Computed values

* La2Cu2GeSn (P-6m2): vdW-DF3-opt2 (remark: doubtful: the average over energy may be far from the value at the Fermi level itself, and can even change the other way) electronic density of states near the Fermi level (within about 0.2 eV) 0.397 states/eV per atom
* Sc4AuCu3 (P4/mmm), on the lattice of Sc4AuZn3: HSEsol electronic density of states near the Fermi level (within about 0.2 eV) 0.572 states/eV per atom